Simulation summary

r²SCAN run on hexagonal ordered PdIn0.5Ga0.5 in P6_3/mmc finished: interband part of Im ε(ω) at a photon energy of 0.5 eV = 34, interband part of Im ε(ω) at a photon energy of 0.75 eV = 46, interband part of Im ε(ω) at a photon energy of 1 eV = 19, interband part of Im ε(ω) at a photon energy of 1.25 eV = 15, interband part of Im ε(ω) at a photon energy of 1.5 eV = 19, interband part of Im ε(ω) at a photon energy of 2 eV = 16
MACE-MPA-0 (machine-learned potential) run on monoclinic Sc5AlN6 in P2/m finished: cell volume per atom = 11.0 Å^3/atom